Calculated properties

Compound  Space group  Functional  Unit cell volume [Å³]  Number of atoms in the cell  Volume per atom [Å³]
Hf2Al  I4/mcm  OFR2  237.9  12  19.82